DFT results

| Formula | Symmetry | Case | Theory | Remark | Result | observed |
|---|---|---|---|---|---|---|
| KNaTe | Pnma, #62 | - | r²SCAN+rVV10, quasi-harmonic to first order, at constant pressure, with the electrons' part, if any | - | C_P (r²SCAN, T = 300 K) 75.3 J/(mol K) | - |
| Cs3AgO | P63/mmc | element: Ag | r²SCAN, harmonic | - | upper-to-lower edge frequency ratio of the lowest phonon band gap (r2SCAN, 1 if no gap) 1.37; zero-point energy (ZPE) calculated with r2SCAN 15.5 meV atom⁻¹; vibrational contribution to the entropy at 298 K using the r²SCAN functional 280.5 J/(mol K); centroid of the Ag-projected phonon DOS calculated with r2SCAN 34 cm^-1; r²SCAN average force constant of silver 8 N/m; 1D u_rms(Ag) at 0 K (r2SCAN) 0.0703 Å | - |
| NaCl-type BrRb | - | - | DFT-PBE | - | coefficient of linear expansion at 300 K averaged over the three principal axes 43.84 10⁻⁶/K; Grüneisen parameter at 300 K 1.646; isobaric heat capacity at 300 K 52.68 J/(mol K); entropy at 298.15 K 111.50 J/(mol K) | linear thermal expansion coefficient 38 10⁻⁶/K (NaCl type), Grüneisen parameter 1.47 (300 K), heat capacity 51.71 J/(mol K) (298 K), standard entropy 109.96 J/(mol K) (298 K) |
| LaPb2Sn | P4/mmm, #123 | - | PET-OMAD-S (machine-learned potential) | - | coefficient of linear expansion at 300 K averaged over the three principal axes 22.84 10⁻⁶/K; Grüneisen parameter at 300 K 2.296; isobaric heat capacity at 300 K 103.44 J/(mol K); entropy at 298.15 K 217.00 J/(mol K) | - |
| Cu2P2Ti | P-3m1, #164 | - | PET-MAD, by thermodynamic integration | - | m.p. (universal ML force field) 1334 K; uMLIP-predicted latent heat of melting 68.0 kJ/mol; volume change on fusion calculated with a universal interatomic potential 1.8 % | - |
| Al2NP | P-4m2, #115 | - | PET-OMAD-S (machine-learned potential) | - | wavenumber of the lowest-lying optical phonon at the Brillouin zone centre (negative if imaginary) 211.6 cm^-1; coefficient of linear expansion at 300 K averaged over the three principal axes 5.713 10⁻⁶/K; Grüneisen parameter at 300 K 0.995; isobaric heat capacity at 300 K 75.76 J/(mol K); entropy at 298.15 K 66.24 J/(mol K) | - |
| BrKO3 | R3m, #160 | - | DFT-PBEsol | - | wavenumber of the lowest-lying optical phonon at the Brillouin zone centre (negative if imaginary) 99.36 cm^-1; coefficient of linear expansion at 300 K averaged over the three principal axes 49.57 10⁻⁶/K; basal-plane linear expansion coefficient α_⊥ at 300 K 70.83 10⁻⁶/K; linear thermal expansivity along c at 300 K 7.035 10⁻⁶/K; Grüneisen parameter at 300 K 1.386; isobaric heat capacity at 300 K 107.85 J/(mol K) | heat capacity 104.9 J/(mol K) (trigonal, 298 K) |
| Be23Hf6 | Fm-3m, #225 | - | a learned potential, harmonic, at constant volume, on a structure that the potential relaxed and DFT didn't | - | MLIP harmonic C_V(298 K) 519 J/(mol K) | - |
| guyanaite (CrHO2) | Pmn2_1, #31 | - | harmonic phonons (r²SCAN+U, with PBEsol+U's Born charges) | - | mean phonon wavenumber at the r²SCAN+U level 726 cm^-1; maximum phonon frequency (r2SCAN+U) 2672 cm^-1; E_ZPE (r²SCAN+U) 135.1 meV atom⁻¹; phonon heat capacity at 298 K in the harmonic approximation (r2SCAN+U) 54.8 J/(mol K) | - |
| Mo3Te3Tl | P6_3/m, #176 | - | a learned potential, quasi-harmonic to first order, at constant pressure, on a structure that the potential relaxed and DFT didn't | - | C_p at 300 K (MLIP) 170.1 J/(mol K) | - |
| defect chalcopyrite CdGa2Te4 | I-4 | - | DFT-PBEsol | - | wavenumber of the lowest-lying optical phonon at the Brillouin zone centre (negative if imaginary) 49.45 cm^-1; coefficient of linear expansion at 300 K averaged over the three principal axes 8.465 10⁻⁶/K; Grüneisen parameter at 300 K 0.606; isobaric heat capacity at 300 K 169.61 J/(mol K); entropy at 298.15 K 307.93 J/(mol K) | - |
| AlCuRh2 | P4/mmm, #123 | - | PET-OMAD-S (machine-learned potential) | - | wavenumber of the lowest-lying optical phonon at the Brillouin zone centre (negative if imaginary) 96.59 cm^-1; coefficient of linear expansion at 300 K averaged over the three principal axes 10.58 10⁻⁶/K; Grüneisen parameter at 300 K 2.123; isobaric heat capacity at 300 K 93.40 J/(mol K); entropy at 298.15 K 116.00 J/(mol K) | - |
| Fr2CdSnPo4 | C2 | - | r²SCAN+rVV10, harmonic, at constant volume | - | lattice specific heat at 298 K in the harmonic approximation (r2SCAN) 196.8 J/(mol K) | - |
| P3RbZn4 | P4/mmm, #123 | - | PBEsol, harmonic | - | vibrational entropy at 298 K (PBEsol) 292.0 J/(mol K); min ω_ph(q) over cell-doubling q (PBEsol, < 0 if imaginary) 24 cm^-1; PBEsol maximum zone-center phonon frequency without the nonanalytic term 316 cm^-1; average phonon frequency (PBEsol) 162 cm^-1; zero-point vibrational energy calculated with PBEsol 30.1 meV atom⁻¹; ratio of upper to lower edge frequency of the lowest phonon band gap (PBEsol, 1 if no gap) 1 | - |
| CNTi2 | R-3m, #166 | - | PBEsol, harmonic | - | ratio of upper to lower edge frequency of the lowest phonon band gap (PBEsol, 1 if no gap) 1.14; zero-point vibrational energy calculated with PBEsol 79.7 meV atom⁻¹; vibrational entropy at 298 K (PBEsol) 53.6 J/(mol K) | - |
| Ga2ZnZr | P4/mmm, #123 | - | r²SCAN, harmonic | - | upper-to-lower edge frequency ratio of the lowest phonon band gap (r2SCAN, 1 if no gap) 1; zero-point energy (ZPE) calculated with r2SCAN 28.9 meV atom⁻¹; vibrational contribution to the entropy at 298 K using the r²SCAN functional 136.0 J/(mol K) | - |
| NiAs-type BaO | P6_3/mmc, #194 | - | a learned potential, harmonic, on a structure that the potential relaxed and DFT didn't | - | edge ratio ν_high/ν_low of the lowest-lying vibrational band gap predicted by an ML potential (1 for a gapless spectrum) 1; MLIP zero-point energy E_ZPE 34.2 meV atom⁻¹; vibrational entropy at 298 K from a machine-learning potential 65.4 J/(mol K) | BaO (cubic, Fm-3m): standard entropy 72.1 J/(mol K) (298 K) |
| AlZn5 | Cmmm, #65 | - | PBEsol, quasi-harmonic to first order, at constant pressure | - | PBEsol specific heat at constant pressure at 300 K 154.8 J/(mol K) | - |
| HfN4NaZr2 | Cmmm, #65 | - | PBEsol, quasi-harmonic to first order, at constant pressure, with the electrons' part, if any | - | PBEsol specific heat at constant pressure at 300 K 160.0 J/(mol K) | - |
| F2OTh | P2_1/m, #11 | element: Th | PBEsol, harmonic | - | ratio of upper to lower edge frequency of the lowest phonon band gap (PBEsol, 1 if no gap) 1; zero-point vibrational energy calculated with PBEsol 50.2 meV atom⁻¹; vibrational entropy at 298 K (PBEsol) 97.6 J/(mol K); harmonic lattice specific heat at 298 K computed with the PBEsol functional 84.8 J/(mol K); PBEsol thorium phonon band center 131 cm^-1; Th RMS thermal displacement per Cartesian direction at 298 K from PBEsol 0.076 Å | - |
| B19 MoPt | - | - | PBEsol, quasi-harmonic to first order, at constant pressure, with the electrons' part, if any | - | PBEsol specific heat at constant pressure at 300 K 48.8 J/(mol K) | - |
| rock-salt ClK | Fm-3m, #225 | - | PET-OMAD-S (machine-learned potential) | - | coefficient of linear expansion at 300 K averaged over the three principal axes 40.23 10⁻⁶/K; Grüneisen parameter at 300 K 1.635; isobaric heat capacity at 300 K 51.50 J/(mol K); entropy at 298.15 K 84.20 J/(mol K) | linear thermal expansion coefficient 36.9 10⁻⁶/K (cubic, single crystal, temperature range uncertain), Grüneisen parameter 1.47 (single crystal, 283 K, differential thermal expansion), heat capacity 12.31 cal/(mol K) (298 K), standard entropy 19.8 cal/(mol K) (298 K, heat capacity integration) |
| B2 TiRu | Pm-3m | - | DFT-PBEsol | - | coefficient of linear expansion at 300 K averaged over the three principal axes 6.408 10⁻⁶/K; Grüneisen parameter at 300 K 1.676; isobaric heat capacity at 300 K 46.16 J/(mol K); entropy at 298.15 K 52.16 J/(mol K) | - |
| Na | Im-3m, #229 | - | DFT-PBE | doubtful | coefficient of linear expansion at 300 K averaged over the three principal axes 56.41 10⁻⁶/K; Grüneisen parameter at 300 K 1.169; isobaric heat capacity at 300 K 26.37 J/(mol K); entropy at 298.15 K 49.72 J/(mol K) | linear thermal expansion coefficient 71 10⁻⁶/K (bcc, 293 to 373 K), Grüneisen parameter 1.31, heat capacity 28.19 J/(mol K) (298 K), standard entropy 12.2 cal/(mol K) (298 K, heat capacity integration) |